Calculations on p-type carriers in half-Heusler YNiBi with r2SCAN with spin–orbit coupling (remark: The undoped crystal's own electrons and holes change the coefficient by 10 μV/K or more up to 10¹⁸ per cm³ at 300 K, up to 10¹⁹ at 600 K and up to 10²⁰ at 900 K, and the second set's often at heavier doping and lower temperature too. Those values, of which some even have their sign reversed, hang on the gap, and on giving electrons and holes the same relaxation time. HSE06 gives these bands a gap of 0.17 eV) yield a 600 K Seebeck coefficient when doped to 1e+18 carriers per cubic centimeter of 26 μV/K, a 600 K Seebeck coefficient when doped to 1e+19 carriers per cubic centimeter of 113 μV/K, a 600 K Seebeck coefficient when doped to 1e+20 carriers per cubic centimeter of 149 μV/K and a 600 K Seebeck coefficient when doped to 1e+21 carriers per cubic centimeter of 52 μV/K.

Calculations on holes in TmMoO4Cl in C2/m with DFT-HSE06 yield a 600 K Seebeck coefficient when doped to 1e+18 carriers per cubic centimeter of 747 μV/K, a 600 K Seebeck coefficient when doped to 1e+19 carriers per cubic centimeter of 549 μV/K, a 600 K Seebeck coefficient when doped to 1e+20 carriers per cubic centimeter of 350 μV/K and a 600 K Seebeck coefficient when doped to 1e+21 carriers per cubic centimeter of 141 μV/K.